First-principles data

When the point defect H_{i} in cubic niobium rhodium germanide NbRhGe (F-43m) is calculated with r2SCAN with HSE06 band edges, the transition level above valence band (+1/0) is 1.34 eV and the transition level below conduction band (+1/0) is 0.00 eV.
When Si_{Hf}-N_{O} in baddeleyite-type hafnia is calculated with PBE0 (remark: some electrons of N_O–Si_Hf(-2) may be the host's own), the transition level above valence band (-1/-2) is 5.83 eV.
We ran r2SCAN+rVV10 with HSE06 band edges on vanadium replacing Zn in defect chalcopyrite zinc aluminum telluride (remark: further charges may be stable) and found that its transition level above valence band (+1/0) is 0.85 eV, its transition level below conduction band (+1/0) is 1.59 eV, its transition level above valence band (0/-1) is 2.12 eV and its transition level below conduction band (0/-1) is 0.33 eV.
We ran r2SCAN+rVV10 with HSE06 band edges on the point defect V_{In} in monoclinic indium selenide In6Se7 (P21/m) (on the 2e position, fractional coordinates 0.47, 0.25, 0.77) and found that its transition level above valence band (0/-1) is 0.00 eV and its transition level below conduction band (0/-1) is 0.30 eV.
We ran HSE on the point defect V_{I} in cubic K3OI (Pm-3m) and found that its transition level above valence band (+1/0) is 1.13 eV, its transition level below conduction band (+1/0) is 1.24 eV, its transition level above valence band (0/-1) is 2.12 eV and its transition level below conduction band (0/-1) is 0.25 eV.
We ran r²SCAN on V_{O}-C_{O} in alpha-quartz silicon dioxide (remark: C_O–v_O(+1) has rearranged away from the named sites; C_O–v_O(0) has rearranged away from the named sites) and found that its transition level above valence band (+1/0) is 2.78 eV.
We ran DD-RSH-CAM on the point defect O_{i} in parawollastonite (calcium metasilicate) (P21/c) and found that its transition level above valence band (-1/-2) is 5.41 eV and its transition level below conduction band (-1/-2) is 3.71 eV.
When the point defect F_{O} in tetragonal calcium copper oxide CaCu2O4 (I41/a) is calculated with r2SCAN with HSE06 band edges, the transition level above valence band (+1/0) is 1.58 eV, the transition level below conduction band (+1/0) is 0.69 eV, the transition level above valence band (0/-1) is 1.99 eV and the transition level below conduction band (0/-1) is 0.28 eV.
When the point defect V_{Sn} in orthorhombic hafnium tin sulfide HfSnS3 (Pnma) is calculated with r2SCAN+rVV10 with HSE06 band edges (remark: further charges may be stable), the transition level above valence band (+2/0) is 0.08 eV, the transition level below conduction band (+2/0) is 1.59 eV, the transition level above valence band (0/-2) is 0.44 eV and the transition level below conduction band (0/-2) is 1.23 eV.
We ran HSE on the point defect Sb_{Zr} in monoclinic zirconium fluoride (ZrF4) (P21/c) and found that its transition level above valence band (+1/-1) is 4.31 eV and its transition level below conduction band (+1/-1) is 3.53 eV.
We ran HSE on the point defect V_{Y} in trigonal yttrium oxysulphide and found that its transition level above valence band (+3/+1) is 1.24 eV, its transition level below conduction band (+3/+1) is 2.90 eV, its transition level above valence band (+1/-3) is 1.36 eV and its transition level below conduction band (+1/-3) is 2.78 eV.
We ran HSE on the point defect Sr_{i} in α-strontium cyanamide (remark: further charges may be stable) and found that its transition level above valence band (+2/+1) is 3.13 eV, its transition level below conduction band (+2/+1) is 1.71 eV, its transition level above valence band (+1/0) is 3.56 eV and its transition level below conduction band (+1/0) is 1.28 eV.